Computed values

According to HSE06, Fr2MgSeS in Ima2 has an E<sub>mix</sub> (ref. Fr<sub>2</sub>MgS<sub>2</sub> and Fr<sub>2</sub>MgSe<sub>2</sub>, both Ibam) of 2.792 meV/atom.